Q: What does PBEsol give for FeTi₂S₂Se₂ (space group C2/m)?
A: The volume of the unit cell (Z = 2) is 218.2 Å³.

Q: What does PET-OMat-S (machine-learned potential) give for ZrWO₄ (space group Cmmm)?
A: The unit cell volume is 152.9 Å³ and the number of formula units Z is 2.

Task: estimate the r2SCAN result for Pd₂Cd₃ (space group P3̄m1).
Answer: unit cell volume 98.18 Å³, number of atoms in the cell 5 and volume per atom 19.64 Å³

Q: What does r2SCAN+SOC give for LaCuAu₂ (space group I4/mmm)?
A: The unit cell volume is 171.0 Å³ and the number of atoms in the cell is 8.